First-principles data

Formula & Symmetry & Case & Functional & Result \\
\hline
Hf₄MnRu₃ & P4/mmm, tetragonal & - & r²SCAN & Mn local moment 0.49 Bohr magnetons \\
Ru₄Ga₃Ge & Pmmm, orthorhombic & - & r²SCAN & N(EF) 0.77 per eV per atom \\
P4₁2₁2 SiO₂(100) grown on F4̄3m AlAs(110) & - & - & r2SCAN+rVV10 & shortest distance across the interface 1.73 Å \\
NaCuZrTe₃ & Pnma, orthorhombic & - & r2SCAN+rVV10 & hole effective mass along b 0.20 m_e; hole eff. mass (c direction) 1.3 m_e; hole effective mass along the a axis 22 m_e \\
R-3m Bi4Se3(0001) on Pm-3m Cu3Au(110) & - & - & r2SCAN+rVV10 & work per unit area to separate the interface into two free surfaces 1.20 J/m^2; shortest distance across the interface 2.79 Å; work function of Bi₄Se₃ minus that of Cu₃Au -0.395 eV \\
LiFeSe₂ & I4̄2d, tetragonal & - & HSE06 & calculated band-gap energy 2.18 eV \\
MgY₂Te₄ & R3̄m, rhombohedral & keeping the MgBi₂Te₄ lattice & HSE06+D3 & minimum optical phonon frequency ω_min at the Γ point (imaginary modes negative) 31.50 cm⁻¹ \\
Y₂CuGe₆ & Amm2, orthorhombic & (010) surface plane, t_film = 4.0 Å & PBEsol & γ_surf 1.03 J/m^2 \\
Sb2Te3 on ZrSe3 & - & - & r2SCAN+rVV10 & areal binding energy 15.61 meV Å⁻²; d_int 3.562 Å; interfacial dipole shift -0.038 eV \\
Y(0001) on GaN(10−10) (wurtzite structure) & - & - & r2SCAN+rVV10 with HSE06 band edges & Schottky barrier to the conduction band 0.55 eV \\
CsLa₂Ag₃Te₅ & Cmcm, orthorhombic & temperature: 300 & r2SCAN+rVV10 & highest principal lattice thermal conductivity (LTC) at 300 K from an r2SCAN phonon BTE calculation 1.05 W/m-K; average LTC at 300 K excluding isotope scattering, from r2SCAN Boltzmann transport calculations 0.77 W/m-K; four-phonon scattering rate of heat-carrying phonons normalized to their total rate at 300 K (Boltzmann equation, r2SCAN functional) 9.7 %; phonon MFP at 50% of cumulative κL at 300 K from the Boltzmann transport equation with r2SCAN 26.5 nm; κ_lat along the a axis at 300 K from the phonon Boltzmann equation in r2SCAN 1.05 W/m-K; κ_lat,b (300 K, BTE, r2SCAN) 0.58 W/m-K \\
Cs₂Na₂CdP₂ & R3̄m, rhombohedral & - & PBEsol & ΔEf -0.28 eV atom⁻¹ \\